Calculated properties

Formula; Space group; Theory; V_MLIP (MLIP-relaxed geometry, not DFT-relaxed) [Å^3/atom]; Energy of formation ΔE_f from a machine-learned interatomic potential at the geometry optimized with that potential rather than DFT [eV/atom]; ML-potential decomposition energy (negative if stable, structure relaxed by the potential and not by DFT) [meV atom⁻¹]
Be11C4N2; P6_3/mmc, no. 194; a learned potential, on a structure that the potential relaxed and DFT didn't; 6.92; -0.420; 188